Computed values

| compound | symmetry | functional | result |
|---|---|---|---|
| HfTi₃N₂ | #38 | r2SCAN+rVV10 | volume of the conventional unit cell 155.6 Å³; number of formula units Z 2 |
| TiCu₄Al | #216 | MS-B86bl | volume of the conventional unit cell (Z = 4) 311.8 Å³ |